Simulation summary

r²SCAN+U+rVV10 run on Ta2Co4O9 [P-3c1] finished: rigidity modulus = 61 GPa, tensile modulus = 164 GPa
r2SCAN meta-GGA run on NiMo2P [C2/m] finished: rigidity modulus = 100 GPa, tensile modulus = 267 GPa, negative ratio of transverse to axial strain = 0.33, ρ = 8.97 g/cm³, hydrostatic bulk modulus = 264 GPa, universal anisotropy index A^U = 0.52
r2SCAN meta-GGA run on Ni2Pr [Fd-3m] finished: rigidity modulus = 37.9 GPa, tensile modulus = 103 GPa, negative ratio of transverse to axial strain = 0.35, ρ = 8.82 g/cm³, hydrostatic bulk modulus = 116 GPa, universal anisotropy index A^U = 0.10
r2SCAN meta-GGA run on Ga4Cu6La [P-6m2] finished: rigidity modulus = 43.9 GPa, tensile modulus = 116 GPa, negative ratio of transverse to axial strain = 0.32, ρ = 7.91 g/cm³, hydrostatic bulk modulus = 110 GPa, universal anisotropy index A^U = 0.40
r2SCAN meta-GGA run on PtPd3Si4 [Pm] finished: rigidity modulus = 73.3 GPa, tensile modulus = 192 GPa, negative ratio of transverse to axial strain = 0.31, ρ = 8.76 g/cm³, hydrostatic bulk modulus = 169 GPa, universal anisotropy index A^U = 0.56
r2SCAN meta-GGA run on Ga6Mg2Ca [Immm] finished: rigidity modulus = 37.4 GPa, tensile modulus = 92.2 GPa, negative ratio of transverse to axial strain = 0.23, ρ = 4.66 g/cm³, hydrostatic bulk modulus = 56.7 GPa, universal anisotropy index A^U = 0.46
r2SCAN meta-GGA run on ScYLa2S6 [P21/c] finished: rigidity modulus = 33.4 GPa, tensile modulus = 87.1 GPa, negative ratio of transverse to axial strain = 0.30, ρ = 4.16 g/cm³, hydrostatic bulk modulus = 72.6 GPa, universal anisotropy index A^U = 0.41
r2SCAN meta-GGA run on FeGdSi [P4/nmm] finished: rigidity modulus = 52 GPa, tensile modulus = 129 GPa
r2SCAN meta-GGA run on PtMg11Y [C2/m] finished: rigidity modulus = 30.4 GPa, tensile modulus = 75.5 GPa, negative ratio of transverse to axial strain = 0.24, ρ = 3.21 g/cm³, hydrostatic bulk modulus = 49.2 GPa, universal anisotropy index A^U = 0.44
r2SCAN meta-GGA run on Co6LaCa5N6 [C222] finished: rigidity modulus = 53 GPa, tensile modulus = 136 GPa
r²SCAN+rVV10 run on In3AlO6 [Ia-3] finished: rigidity modulus = 80 GPa, tensile modulus = 209 GPa
r²SCAN+rVV10 run on YLaPSe [R3m] finished: rigidity modulus = 49.2 GPa, tensile modulus = 123 GPa, negative ratio of transverse to axial strain = 0.25, ρ = 5.51 g/cm³, hydrostatic bulk modulus = 81.9 GPa, universal anisotropy index A^U = 1.1